HSE06+D3 gives Hf3Pt2Se10 (space group No. 12) a volume of the unit cell of 732.7 Å³ and a number of atoms in the cell of 30.

r2SCAN predicts that Sc3Ti5C8 (space group No. 166) has a unit cell volume (hexagonal axes, 48 atoms) of 530.7 Å³ and a volume per atom of 11.06 Å³.

r2SCAN predicts that Heusler Ru2MnGa (space group No. 225) (remark: not the ground state) has a volume of the conventional unit cell (16 atoms) of 211.8 Å³.

r2SCAN+rVV10 gives Sr3Sb2 (space group P-3m1) a unit-cell volume of 190.7 Å³, a number of formula units Z of 1 and a volume per atom of 38.14 Å³.

PET-OMat-S (machine-learned potential) gives SrMgH4 (space group No. 123) a unit-cell volume (6 atoms) of 75.31 Å³.

r2SCAN gives LiPd2Bi (space group Fm-3m) a volume of the unit cell (Z = 4) of 274.4 Å³.

PBEsol gives TiGeO4 (space group No. 186) a volume of the unit cell of 271.6 Å³ and a number of atoms in the cell of 12.

PET-MAD-S 1.6 (machine-learned potential) gives In5GaP6 (space group No. 156) a cell volume V (12 atoms) of 297.7 Å³.

r2SCAN+U gives 6H-strontium manganite a volume of the conventional unit cell (30 atoms) of 341.7 Å³.

r2SCAN gives hexagonal perovskite Ba5Nb4O15 a volume of the unit cell (Z = 1) of 345.5 Å³.

EAM (force field) gives Fe3Co8Pd (space group No. 10) a unit-cell volume of 139.8 Å³ and a number of atoms in the cell of 12.

r2SCAN predicts that Ge4SnC3 (space group No. 156) has a conventional cell volume of 125.9 Å³, a number of formula units Z of 1 and a volume per atom of 15.73 Å³.

PBE gives B2 PtAl a unit cell volume of 29.49 Å³ and a number of atoms in the cell of 2.

r2SCAN+rVV10 gives Tl2Hg2PtBr8 (space group No. 12) a unit-cell volume (Z = 2) of 781.3 Å³ and a volume per atom of 30.05 Å³.

r2SCAN+D3(BJ) gives AlBAs2 (space group No. 160) a unit cell volume (hexagonal axes, 12 atoms) of 217.1 Å³.

r2SCAN predicts that Li5YO4 (space group C2/m) has a unit cell volume (Z = 2) of 221.7 Å³.